[PET-OMat-S (machine-learned potential)] AlPt12Cr3 in P4/mmm: volume of the unit cell = 239.5 Å³, number of formula units Z = 1
[r2SCAN+SOC] In2AlTi2Zr in I4/mmm: unit cell volume = 456.3 Å³, number of atoms in the cell = 24, volume per atom = 19.01 Å³
[r2SCAN+rVV10] CsCl-type RhMg in Pm-3m: cell volume (2 atoms) = 29.22 Å³
[DFT (r2SCAN)] ScMgAg2F7 in Imm2: cell volume V = 604.1 Å³, number of formula units Z = 4
[revTPSS] PtScSi in Pnma: volume of the unit cell = 195.7 Å³, number of atoms in the cell = 12, volume per atom = 16.31 Å³
[r2SCAN+rVV10] K2PoBr6 in P2_1/c: volume of the unit cell = 610.0 Å³, number of atoms in the cell = 18
[PET-OMat-S (machine-learned potential)] B2 AuMg: unit cell volume = 36.08 Å³, number of formula units Z = 1, volume per atom = 18.04 Å³
[SevenNet-l3i5+D3(BJ) (machine-learned potential)] C8H18N2Te4 in C2/m (remark: doubtful: it relaxed to a cell whose proportions differ from the given one's by over 8%): cell volume V (64 atoms) = 784.5 Å³
[r2SCAN+rVV10] ScCsGeI6 in F-43m: cell volume (36 atoms) = 1584 Å³
[MACE-MPA-0 (machine-learned potential)] TiNa2O3 in C2/c: volume of the conventional unit cell = 548.1 Å³, number of atoms in the cell = 48
[DFT (r2SCAN)] VPdCuO6 in P2_1/m: unit cell volume (Z = 2) = 226.4 Å³, volume per atom = 12.58 Å³
[DFT (r2SCAN)] AlSiO3 in P-31m: unit cell volume (Z = 2) = 107.4 Å³, volume per atom = 10.74 Å³
[DFT (r2SCAN)] Al3Au4AgY2 in P-4m2: unit-cell volume = 199.5 Å³, number of formula units Z = 1
[DFT (PBEsol)] Ba2MnVO6 in Pmm2: unit cell volume = 120.6 Å³, number of atoms in the cell = 10
[r2SCAN+U] NiSi2O5 in P-1: cell volume V = 329.3 Å³, number of formula units Z = 4
[DFT (r2SCAN)] beta-Mg2Si: cell volume V = 254.5 Å³, number of atoms in the cell = 12, volume per atom = 21.21 Å³
[r2SCAN+rVV10] HgPdCl6 in P-31c: cell volume = 399.8 Å³, number of atoms in the cell = 16
[DFT (r2SCAN)] NaY7Ag2Si6As4 in R3m: cell volume (hexagonal axes, Z = 3) = 1326 Å³
[DFT (PBE)] FeTmGe3 in Pm-3m: volume of the conventional unit cell = 250.7 Å³, number of atoms in the cell = 15, volume per atom = 16.71 Å³
[EAM (force field)] Cu3Ni in R-3m: unit cell volume (hexagonal axes, 12 atoms) = 139.2 Å³
[PET-OMat-S (machine-learned potential)] Si4Ge3Sn in Cm: volume of the unit cell = 372.6 Å³, number of formula units Z = 2
[SevenNet-0 (machine-learned potential)] AlInZn4O7 in P6_3/mmc: cell volume (Z = 2) = 312.8 Å³
[DFT (r2SCAN)] Ni12BaB6 in R-3m: cell volume (hexagonal axes) = 592.8 Å³, number of formula units Z = 3
[DFT (PBE)] Fe6Co7 in R-3m: unit cell volume (hexagonal axes, Z = 3) = 456.3 Å³
[DFT (PBEsol)] HfRhCuZn in I-4m2: unit cell volume = 116.7 Å³, number of formula units Z = 2, volume per atom = 14.59 Å³
[r2SCAN+rVV10] Ni2S in Cmcm: unit-cell volume = 168.5 Å³, number of atoms in the cell = 12
[r2SCAN+rVV10] H4O10USe2 in P2_1/c: unit cell volume (Z = 4) = 843.2 Å³
[DFT (r2SCAN)] Ca3ZrCAs2 in P-6m2: unit cell volume (Z = 1) = 171.1 Å³
[r2SCAN+rVV10] PbIn4AgNa in P4/mmm: conventional cell volume (7 atoms) = 176.5 Å³
[r2SCAN+rVV10] Mg3Cd5Hf4O16 in C2: unit cell volume = 732.5 Å³, number of formula units Z = 2
[DFT (r2SCAN)] Au3LaGe in Cm: cell volume (Z = 2) = 217.3 Å³
[DFT (r2SCAN)] Sn2Ti3O10 in P-42_1m: cell volume (30 atoms) = 332.4 Å³, volume per atom = 11.08 Å³